First-principles data

Crystal, Symmetry, Case, Method, Remark, Result
Hf2CSb, No. 194, -, PBEsol, -, electronic density of states near the Fermi level (within about 0.2 eV) 0.454 states/eV per atom
Pt2Mo-type VNi2, Immm, at 600 K, r2SCAN, -, median phonon MFP for thermal transport 8.8 nm; v_median of heat-carrying phonons 2.8 km/s; median τ of heat-carrying phonons 3.2 ps
Sc2Se5O13, No. 2, -, r²SCAN+rVV10, -, Se–O nearest-neighbor distance 1.66 Å; Sc–O nearest-neighbor distance 2.05 Å
Ca3Ba3As4P2, No. 189, -, r²SCAN+rVV10 and r²SCAN, -, Fröhlich polaron constant α of conduction electrons 0.946; electron polaron binding energy 25 meV; electron effective mass including polaronic renormalisation 0.44 m_e; hole Fröhlich coupling constant 1.09; polaron binding energy for holes 29 meV; polaron-renormalized hole effective mass 0.80 m_e
AlGa6N3Sb4, No. 160, -, PBEsol, -, E_f 0.14 eV atom⁻¹
lead cadmium oxide PbCdO2, No. 62, at 8 GPa, r2SCAN, -, static k value 21.9
ordered Ba0.8Sr0.2O, No. 87, p-type carriers, HSE06+SOC, -, maximum PF/τ at 300 K 20 ×10¹⁰ W/(m K² s); maximum PF/τ at 600 K 51 ×10¹⁰ W/(m K² s); maximum PF/τ at 900 K 71 ×10¹⁰ W/(m K² s)
Y-Sc-Ni-Ga compound YScNi2Ga2, No. 164, -, r2SCAN, "metallic, and in good metals electrons carry most of the heat", bulk-to-shear modulus ratio 2.39; longitudinal speed of sound 5.06 km/s; sound velocity v_T (shear mode) 2.62 km/s; average sound velocity 2.93 km/s; Debye temperature 339 K; minimum lattice thermal conductivity 0.87 W m⁻¹ K⁻¹